D019 Co3Pt by r2SCAN => net magnetic moment μ 1.51 μ_B/atom
VMo (Pm-3m), (110) surface, 6.4 Å film by r²SCAN+rVV10 => workfunction 4.84 eV
(001)-oriented Ag2Au8Cr surface (P-1), 7.6 Å thick layer by HISS (remark: not the ground state) => theoretical Eg 0.00 eV
Li2S(111) on a MnTe(0001) substrate by r²SCAN+rVV10 => work of separation (WoS) 0.190 J/m^2, shortest interfacial contact distance 3.26 angstrom, interface dipole -0.162 eV
Cs4Pb9 (P21/c) by r2SCAN => theoretical Eg 1.09 eV
Lu3ScC2Cl4 (Pm) by LAK (remark: doubtful: it includes the strain energy of another functional's geometry) => formation energy per atom -1.82 eV atom⁻¹
Ga4SnSe7 (Pmn21) by r²SCAN+rVV10 => shortest Ga–Se distance 2.34 angstrom, shortest Sn–Se distance 2.76 angstrom
B2MgMn2O6 (R3) by r²SCAN+U => Mg-site Vzz 0.24 ×10²¹ V/m², Mg-site field-gradient asymmetry parameter 0.00, magnitude of the Mg quadrupole coupling constant 1.14 MHz, highest NQR transition frequency for Mg 0.341 MHz
EuMgNa2Sb2 (Pmc21) by r²SCAN+rVV10 => number of electrons in occupied 5d states per Eu atom 1.6, number of electrons in occupied 4f states per Eu atom 6.9, occupied Eu 4f band center relative to the valence band maximum -0.23 eV, number of electrons in occupied 5s states per Sb atom 1.6, occupied Sb 5s band center relative to the valence band maximum -9.41 eV, number of electrons in occupied 5p states per Sb atom 4.4
NiPtGeO5 (Pc) by r²SCAN+U (remark: the magnetic order is undecided) => net magnetic moment μ 0.00 μ_B/atom
(10-1)-oriented ordered SnSe0.75S0.25 surface (Pm), Sn termination above Sn and Se, from the bulk band edges by r²SCAN+rVV10 => surface EA 3.82 eV
Sc2TaRu3 (Cmmm) by r2SCAN => shear modulus 97.4 GPa, Young's modulus E 250 GPa, Poisson's coefficient ν 0.28, theoretical density 9.89 g/cm^3, bulk modulus 190 GPa, A^U 0.29
CrNb6Rh (I4/mmm) by r2SCAN => average net Bader charge per Nb atom 0.29 e, average net Bader charge per Cr atom -0.21 e, average net Bader charge per Rh atom -1.51 e
glassy Si2N2O, F_O center, site-averaged by HSE06 (remark: this method missed its lab check in oxides; a learned potential made the glass; only 3 of 6 sites gave a value) => vertical charge transition level above the VBM, charge 0 to -1 4.74 eV, vertical transition level (0 → -1), depth below the conduction band minimum -0.08 eV
Ca2Pd3PtSi4 (P-4m2) by r2SCAN => electronic density of states N(EF) with SO coupling 0.42 per eV per atom
GaF3·3H2O (R3m) by r²SCAN+rVV10 => theoretical minimum direct band gap 6.48 eV